Calculated properties

orthorhombic BaSrPt2Ga4 (Amm2) by r2SCAN -> ρλ figure of merit along the worst transport axis 23.2 ×10⁻¹⁶ Ω m²
monoclinic LiPa2Pt3 (C2/m) by r2SCAN -> density of states at the Fermi energy 0.88 per eV per atom
cubic ZnIr2Se4 (Fd-3m) by r2SCAN -> phonon free energy at 50 K 32 meV atom⁻¹, phonon free energy at 100 K 29 meV atom⁻¹, phonon free energy at 200 K 11 meV atom⁻¹, phonon free energy at 298 K -17 meV atom⁻¹, phonon free energy at 600 K -146 meV atom⁻¹, phonon free energy at 1000 K -377 meV atom⁻¹
monoclinic Ni3Rh2Te8 (C2/m) by r2SCAN -> occupation n_5p per Te atom 4.1, centre of gravity of the occupied Te 5p states with respect to the Fermi energy -3.81 eV
orthorhombic BaInAsO (Pmc21) by r2SCAN+rVV10 shifted to the HSE06 gap -> calculated absorption threshold measured from the band-gap energy 0.92 eV, energy at which direct absorption first reaches 10 per micrometre 2.57 eV, direct absorption coefficient at 589 nm 1.5 per μm, ideal PCE at 0.5 μm absorber thickness (direct transitions only) 14.2 %
orthorhombic BaGd2S4 (Pnma) by r2SCAN -> bulk modulus B0 60 GPa
ScNbNi2Sn2 (Pmn21) by r2SCAN + spin-orbit coupling -> spin-orbit-induced spin splitting in the valence band 0.00 meV, VB spin-splitting coefficient α 0.12 eV Å, magnitude of the conduction-band spin splitting 6 meV, spin-splitting coefficient α for conduction electrons 0.21 eV Å
trigonal Re2AgB3 (P-3m1) by r2SCAN+rVV10 -> bulk modulus B0 246 GPa
monoclinic Sr4LaTi5O15(100) slab (C2/m) by r2SCAN+rVV10 -> work function 3.61 eV
MnGe6Se8 (R-3) by r2SCAN+rVV10 -> Mn atomic magnetic moment μ(Mn) 3.46 Bohr magnetons
tetragonal FeCo2In (P4/mmm) by rMS-RPBEl -> density of states N(E) averaged over approximately EF ± 0.2 eV 0.499 states/eV per atom, average Fermi velocity 3.601 10⁵ m/s, spin polarization ratio near the Fermi energy -20.64 %, largest atomic spin magnetic moment 2.908 Bohr magnetons
amorphous Nb39La37Ti24 oxide by r2SCAN+rVV10 (remark: a learned potential made the glass) -> volumetric mass density 5.19 g/cm3
Hf4Cr2In5 (P2/m) by r2SCAN -> Weiss temperature θW 621 K
orthorhombic CaMgB14 (Imma), B vacancy (VB), site multiplicity 8, Wyckoff letter h, frac. coords 0 0.14 0.38 by r2SCAN with HSE06 band edges -> (0/-1) thermodynamic transition level above the valence band edge 1.45 eV, (0/-1) thermodynamic transition level below the conduction band edge 0.32 eV, (-1/-2) thermodynamic transition level above the valence band edge 1.61 eV, (-1/-2) thermodynamic transition level below the conduction band edge 0.17 eV
Ba2Cu6P3 (P-62m) by r2SCAN -> mean net atomic charge of Ba from Bader analysis 1.36 e, mean net atomic charge of Cu from Bader analysis 0.08 e, mean net atomic charge of P from Bader analysis -1.08 e
antifluorite Rh2P(111) on top of trigonal ZrSe2(0001) by r2SCAN+rVV10 (remark: this method failed a lab check: work of separation) -> work of separation (WoS) 1.23 J/m²
triclinic Rb2SiP4O13 (P-1) by HSE06 -> calculated band gap 7.32 eV
tetragonal BaSc2Pt2 (I4/mmm) by r2SCAN -> NN Sc–Pt separation 2.73 Å, NN Ba–Pt separation 3.52 Å
monoclinic AgS2O6F2 (P21/c) by r2SCAN -> average on-site IFC (Ag) 164 N/m, average on-site IFC (S) 1220 N/m, average on-site IFC (O) 389 N/m, average on-site IFC (F) 215 N/m
monoclinic ScV2O6 (Cm) by r2SCAN+U -> NN V–O separation 1.66 Å, NN Sc–O separation 2.03 Å
rhombohedral Co3NiAs12 (R-3) by r2SCAN -> cell volume per atom 17.4 A^3/atom
trigonal VO2F (P31) by HSE06 -> calculated band gap 3.49 eV
orthorhombic MoRh2 (Cmcm) by r2SCAN+rVV10 -> heat of formation -0.25 eV per atom
rhombohedral Co2GaBiO6 (R3) by LDA (remark: not the ground state) -> density of states N(E) averaged over approximately EF ± 0.2 eV 0.788 states/eV per atom, spin polarization ratio near the Fermi energy -36.74 %, largest atomic spin magnetic moment 2.378 Bohr magnetons